Calculated properties

Calculations on TaAl in #194 with optB88-vdW yield a unit-cell volume of 69.03 Å³ and a number of formula units Z of 2.
With r2SCAN+U, we obtain for iron(III) oxyfluoride in #127 a unit-cell volume of 165.8 Å³, a number of formula units Z of 4 and a volume per atom of 13.82 Å³.
With r2SCAN meta-GGA, we obtain for wurtzite InN in P63mc a unit-cell volume of 62.36 Å³ and a number of atoms in the cell of 4.
Calculations on Ni2PdTe3 in #11 with r2SCAN+rVV10 yield a unit-cell volume (12 atoms) of 255.4 Å³ and a volume per atom of 21.28 Å³.
With r2SCAN+rVV10, we obtain for ReMn2H6 in Fm-3m a unit-cell volume (36 atoms) of 277.9 Å³ and a volume per atom of 7.720 Å³.
Calculations on Al2PAs in #115 with DFT-LDA yield a unit-cell volume of 84.28 Å³ and a number of atoms in the cell of 4.
Calculations on HfWO5 in #12 with r2SCAN meta-GGA yield a unit-cell volume (Z = 4) of 393.9 Å³ and a volume per atom of 14.07 Å³.
With r2SCAN meta-GGA, we obtain for CaTi2O4 in Cmcm a unit-cell volume (Z = 4) of 299.6 Å³.
With MACE-MPA-0 (machine-learned potential), we obtain for Si2ZrTiO8 in #25 a unit-cell volume of 191.4 Å³, a number of formula units Z of 1 and a volume per atom of 15.95 Å³.
Calculations on AuSbTe2 in #156 with DFT (PBEsol) yield a unit-cell volume (4 atoms) of 138.0 Å³ and a volume per atom of 34.51 Å³.
Calculations on Fe6SnSb3 in #176 with r2SCAN meta-GGA yield a unit-cell volume of 358.2 Å³ and a number of formula units Z of 2.
Calculations on ZrTiTe4 in P2/m with PBE+D3(BJ) yield a unit-cell volume (6 atoms) of 160.6 Å³.